{"formula": "ScW2Fe9", "sg": "R-3m", "xc": "r2SCAN", "μ0M [T]": 1.49, "P(EF) [%]": 26}
{"formula": "Sc6C2O", "sg": "Pnnm", "xc": "r2SCAN", "μ0M [T]": 0.17, "P(EF) [%]": 36}
{"formula": "chalcophanite (ZnMn3O7·3H2O)", "xc": "r2SCAN+U+rVV10", "μ0M [T]": 0.63}
{"formula": "Li8ScO6", "sg": "R-3", "xc": "r2SCAN", "μ0M [T]": 0.089, "P(EF) [%]": -95}
{"formula": "KEu2TaO6", "sg": "C2/m", "xc": "r2SCAN", "μ0M [T]": 0.96}
{"formula": "Sr8AuGa2", "sg": "Cm", "xc": "r2SCAN", "μ0M [T]": 0.019, "P(EF) [%]": 39}
{"formula": "C8H14CuN4O8", "sg": "P21/c", "xc": "r2SCAN+rVV10", "μ0M [T]": 0.037}
{"formula": "NiAsO2", "sg": "R-3m", "xc": "r2SCAN+U", "μ0M [T]": 0.45, "P(EF) [%]": 27}
{"formula": "Ba2SrSn2", "sg": "P4/mbm", "xc": "r2SCAN", "μ0M [T]": 0.032, "P(EF) [%]": 40}
{"formula": "GdInCl6", "sg": "C2", "xc": "r2SCAN+rVV10", "μ0M [T]": 0.36}
{"formula": "Ba3Fe2ZrO9", "sg": "P-3m1", "xc": "r2SCAN+U", "μ0M [T]": 0.47, "P(EF) [%]": 88}
{"formula": "Ti4Ir2N", "sg": "Fd-3m", "xc": "r2SCAN", "μ0M [T]": 0.027, "P(EF) [%]": 19}